Calculated properties

compound, space group, theory, result
RhNiLaSi2, "I-4m2, No. 119", r2SCAN, local magnetic moment on La 0.04 Bohr magnetons; local magnetic moment on Ni 0.49 Bohr magnetons; local magnetic moment on Rh 0.28 Bohr magnetons
Pt5Pd2Fe5, "C2/m, No. 12", r2SCAN, local magnetic moment on Pd 0.23 Bohr magnetons
Rh2MnZr, "Fm-3m, No. 225", r2SCAN, local magnetic moment on Zr -0.03 Bohr magnetons; local magnetic moment on Mn 4.12 Bohr magnetons; local magnetic moment on Rh 0.40 Bohr magnetons
VYCsS4, "P2_1/m, No. 11", r2SCAN+rVV10, local magnetic moment on V 0.84 Bohr magnetons
Be2CeLiH8, "P-3, No. 147", r2SCAN, local magnetic moment on Ce 0.92 Bohr magnetons
Co9Zr2Sc, "R-3m, No. 166", r2SCAN, local magnetic moment on Sc -0.34 Bohr magnetons; local magnetic moment on Zr -0.41 Bohr magnetons
MnSbTe4, "C2/m, No. 12", r2SCAN+rVV10, local magnetic moment on Mn 3.72 Bohr magnetons
GaYb2PO6, "I4/m, No. 87", r2SCAN, local magnetic moment on Yb 0.14 Bohr magnetons
Al2Ir2Co2MnTi, "P-4m2, No. 115", r2SCAN, local magnetic moment on Ti -0.32 Bohr magnetons; local magnetic moment on Mn 3.38 Bohr magnetons; local magnetic moment on Co 1.23 Bohr magnetons; local magnetic moment on Ir 0.08 Bohr magnetons
RhCuBa2O6, "C2/m, No. 12", r2SCAN, local magnetic moment on Cu 0.85 Bohr magnetons
GaNi9Sr2, "Cmmm, No. 65", r2SCAN, local magnetic moment on Sr -0.03 Bohr magnetons
Zn2Ni9La, "P4/mbm, No. 127", r2SCAN, local magnetic moment on La -0.08 Bohr magnetons
Rb3Sc2UTe6, C2/m, r2SCAN+rVV10, local magnetic moment on Sc 0.03 Bohr magnetons; local magnetic moment on U 2.77 Bohr magnetons
ZnCuTi4C2, "P-6m2, No. 187", r2SCAN, local magnetic moment on Cu 0.04 Bohr magnetons
InVSc2C, "P4/mmm, No. 123", r2SCAN, local magnetic moment on V 1.43 Bohr magnetons; local magnetic moment on In -0.10 Bohr magnetons; local magnetic moment on C -0.15 Bohr magnetons
Y2VO5, C2/c, r2SCAN+U, local magnetic moment on V 0.71 Bohr magnetons